Simulation summary

Formula & Symmetry & Method & Result & measured \\
\hline
ScPt5 & P-62m & r²SCAN & energy above the convex hull 95 meV/atom; cohesive energy per atom 6.07 eV per atom; density of states at the Fermi level 0.89 per eV per atom; unenhanced Sommerfeld coefficient γ 12.54 mJ/(mol K²); crystal density 17.87 g/cm3; formation energy E$_{f}$ calculated with spin–orbit coupling (SOC) -0.639 eV per atom & - \\
Sc8PdAu2 & C2/m & r²SCAN & energy above the convex hull 36 meV/atom; cohesive energy per atom 4.46 eV per atom; density of states at the Fermi level 0.44 per eV per atom; unenhanced Sommerfeld coefficient γ 11.4 mJ/(mol K²); crystal density 6.04 g/cm3; formation energy E$_{f}$ calculated with spin–orbit coupling (SOC) -0.557 eV per atom & - \\
BaIr$_{2}$BAs & I4mm, no. 107 & r²SCAN & energy above the convex hull 9 meV/atom; cohesive energy per atom 5.75 eV per atom; density of states at the Fermi level 0.27 per eV per atom; unenhanced Sommerfeld coefficient γ 3.15 mJ/(mol K²); crystal density 10.39 g/cm3; formation energy E$_{f}$ calculated with spin–orbit coupling (SOC) -0.659 eV per atom & - \\
AmTl$_{9}$Po$_{6}$ & I4/m, no. 87 & r2SCAN+rVV10 & energy above the convex hull 0.0 meV/atom; cohesive energy per atom 2.81 eV per atom; density of states at the Fermi level 0.37 per eV per atom; unenhanced Sommerfeld coefficient γ 13.9 mJ/(mol K²); crystal density 10.21 g/cm3; formation energy E$_{f}$ calculated with spin–orbit coupling (SOC) -0.333 eV per atom & - \\
Ce$_{6}$Pd$_{6}$P$_{17}$ & I$\bar{4}$3m, no. 217 & r²SCAN & energy above the convex hull 36 meV/atom; cohesive energy per atom 4.64 eV per atom; density of states at the Fermi level 0.25 per eV per atom; unenhanced Sommerfeld coefficient γ 16.8 mJ/(mol K²); crystal density 5.92 g/cm3 & - \\
Sc$_{4}$Mg & I4/m, no. 87 & r²SCAN & energy above the convex hull 67 meV/atom; cohesive energy per atom 3.51 eV per atom; density of states at the Fermi level 0.87 per eV per atom; unenhanced Sommerfeld coefficient γ 10.30 mJ/(mol K²); crystal density 2.74 g/cm3 & - \\
MoAl3 & C2/m & r²SCAN & energy above the convex hull 0.0 meV/atom; cohesive energy per atom 4.46 eV per atom; density of states at the Fermi level 0.02 per eV per atom; unenhanced Sommerfeld coefficient γ 0.24 mJ/(mol K²); crystal density 4.91 g/cm3 & - \\
Sr3YMn2O8 & Amm2, No. 38 & r2SCAN+U & energy above the convex hull 26 meV/atom; density of states at the Fermi level 0.05 per eV per atom; unenhanced Sommerfeld coefficient γ 1.7 mJ/(mol K²); crystal density 5.45 g/cm3 & - \\
TaTcSi & P-62m & r²SCAN & energy above the convex hull 0.0 meV/atom; cohesive energy per atom 6.95 eV per atom; density of states at the Fermi level 0.68 per eV per atom; unenhanced Sommerfeld coefficient γ 4.80 mJ/(mol K²); crystal density 11.62 g/cm3; formation energy E$_{f}$ calculated with spin–orbit coupling (SOC) -0.655 eV per atom & - \\
TaNi$_{6}$Cu & P$\bar{6}$m2, no. 187 & r²SCAN & energy above the convex hull 70 meV/atom; cohesive energy per atom 5.07 eV per atom; density of states at the Fermi level 0.67 per eV per atom; unenhanced Sommerfeld coefficient γ 12.56 mJ/(mol K²); crystal density 10.9 g/cm3; formation energy E$_{f}$ calculated with spin–orbit coupling (SOC) -0.103 eV per atom & - \\
CuInTiTe3 & P21/m & r2SCAN+rVV10 & energy above the convex hull 67 meV/atom; cohesive energy per atom 3.70 eV per atom; density of states at the Fermi level 0.11 per eV per atom; unenhanced Sommerfeld coefficient γ 1.56 mJ/(mol K²); crystal density 6.45 g/cm3; formation energy E$_{f}$ calculated with spin–orbit coupling (SOC) -0.486 eV per atom & - \\
PrZn$_{11}$ & I4$_{1}$/amd, no. 141 & r²SCAN & energy above the convex hull 0.0 meV/atom; density of states at the Fermi level 0.23 per eV per atom; unenhanced Sommerfeld coefficient γ 6.4 mJ/(mol K²); crystal density 7.65 g/cm3 & density 7.35 g/cm³ (BaCd11 type, X-ray density, X-ray powder diffraction) \\